{"compound": "orthorhombic niobium ruthenium aluminum carbide Nb8RuAl3C4", "space_group": "Imm2", "system": "neutral Ru self-interstitial, pure-element reservoirs, 32-atom supercell", "method": "DFT (LDA)", "remark": "doubtful: it includes the strain energy of another functional's geometry", "energy of formation [eV]": -0.1}
{"compound": "hexagonal cesium zinc beryllium fluoride CsZnBe3F9", "space_group": "P-6c2", "method": "r2SCAN shifted to the HSE06 gap", "photon energy at which the direct absorption coefficient reaches 1 μm⁻¹ [eV]": 9.84, "calculated absorption onset relative to the band gap [eV]": 0.92, "photon energy at which the direct absorption coefficient reaches 10 μm⁻¹ [eV]": 10.43, "optical absorption coefficient for vertical transitions at a wavelength of 589 nm [per μm]": 0.00, "maximum theoretical PV efficiency for a 0.5-micrometer-thick absorber (direct absorption only) [%]": 0.0}
{"compound": "Ta3Se", "space_group": "P4/nmm", "method": "DFT (r2SCAN)", "electrical resistivity due to phonon scattering at 300 K in the direction of highest conductivity, calculated with r²SCAN [μΩ·cm]": 26.67, "ρ_max/ρ_min over crystal directions in r2SCAN": 11.71, "Ziman resistivity ρe-ph at T = 77 K (r²SCAN) [μΩ·cm]": 6.50, "r2SCAN phonon-limited TCR at 300 K [% per K]": 0.355, "τ_Drude (300 K, r2SCAN) [fs]": 8.7, "r2SCAN plasma frequency [eV]": 3.83}
{"compound": "F-43m CdS(111)A on P-3m1 Ge2As2Te5(0001)", "method": "r2SCAN+rVV10 with HSE06 band edges", "valence band lineup (film measured from the substrate) [eV]": -0.64, "conduction band lineup (film measured from the substrate) [eV]": 1.02}
{"compound": "orthorhombic Pd-Al compound Pd5Al", "space_group": "Pnma", "method": "DFT-PBEsol", "total e–ph coupling constant": 0.18, "partial λ of the lowest three phonon branches relative to λ_tot [%]": 9, "Tc [K]": 0.00, "anisotropic superconducting transition temperature [K]": 0.00, "γ (with electron-phonon mass enhancement) [mJ/(K² mol of formula units)]": 10, "total DOS at the Fermi level (both spins) [per eV per atom]": 0.61}
{"compound": "monoclinic MnRbP2O7", "space_group": "P21/c", "method": "r2SCAN+U shifted to the HSE06 gap", "photon energy at which the direct absorption coefficient reaches 1 μm⁻¹ [eV]": 3.17, "calculated absorption onset relative to the band gap [eV]": 0.04, "optical absorption coefficient for vertical transitions at a wavelength of 589 nm [per μm]": 0.00, "maximum theoretical PV efficiency for a 0.5-micrometer-thick absorber (direct absorption only) [%]": 2.7}
{"compound": "orthorhombic calcium silver bismuth sulfide Ca2AgBiS4", "space_group": "Fmm2", "system": "La on the Ca site, in the growth limit that most favours this defect", "method": "r2SCAN with HSE06 band edges", "defect formation energy with EF halfway between the VBM and CBM [eV]": 0.48}
{"compound": "Fm-3m HfC(100)/Fm-3m Cu(100)", "method": "r2SCAN+rVV10", "work of interfacial separation [J m⁻²]": 2.34, "minimum distance across the interface d_min [angstrom]": 2.02, "contact potential difference [eV]": -0.707}